Calculated properties

crystal & space group & system & theory & result \\
\hline
Ba8Cu3Pd3Zn2 & P1, No. 1 & - & HSE06 & volume 34 Å³/atom \\
KHTe & P21/m & - & r²SCAN & volume 31 Å³/atom \\
CaGe(PO4)2 & C2/c & electrons & r2SCAN+SOC & highest power factor over relaxation time (with a coefficient of at least 100 microvolt per K, 300 K) 3.5 ×10¹⁰ W/(m K² s); highest power factor over relaxation time (with a coefficient of at least 100 microvolt per K, 600 K) 17 ×10¹⁰ W/(m K² s) \\
BaP3 & P2_1/c, No. 14 & - & r2SCAN+rVV10 & energy above hull 12 meV/atom; cohesive energy 4.05 eV/atom; density 3.83 g/cm³ \\